Simulation summary

r2SCAN+rVV10 predicts that GaAl2As3 (Pbca) has a unit cell volume of 1142 Å³ and a number of atoms in the cell of 48.
r2SCAN+U gives Cs2RbMo3F12 (R-3m) a volume of the conventional unit cell (hexagonal axes, 54 atoms) of 1023 Å³.
r²SCAN gives Lu2SiSe (R-3m) a volume of the conventional unit cell (hexagonal axes, Z = 3) of 276.5 Å³.
r2SCAN+U+rVV10 gives CuZr2O5 (P21/c) a unit cell volume (32 atoms) of 363.5 Å³ and a volume per atom of 11.36 Å³.
GGA-PBEsol predicts that LaGa2Ge2 (P-3m1) has a unit cell volume of 110.9 Å³, a number of formula units Z of 1 and a volume per atom of 22.18 Å³.
r2SCAN+rVV10 predicts that C16H19NO3S (P1) has a unit cell volume of 720.8 Å³ and a number of atoms in the cell of 80.
HSE gives Sn4Ge7Pb (P3m1) a cell volume (12 atoms) of 339.8 Å³ and a volume per atom of 28.32 Å³.
r2SCAN+rVV10 predicts that LuZnHfN3 (R3m) has a cell volume V (hexagonal axes) of 222.7 Å³ and a number of formula units Z of 3.
r²SCAN predicts that Co14Ni (P42/mnm) has a unit cell volume of 326.1 Å³ and a number of atoms in the cell of 30.
r²SCAN gives Sn3Ge2 (Imm2) a conventional cell volume of 602.4 Å³ and a number of formula units Z of 4.
r2SCAN+rVV10 gives K2Sc2HfSe6 (C2/m) a unit cell volume (22 atoms) of 602.1 Å³ and a volume per atom of 27.37 Å³.
r²SCAN predicts that MoPt3Cu2 (P4/mmm) has a unit cell volume of 84.07 Å³ and a number of atoms in the cell of 6.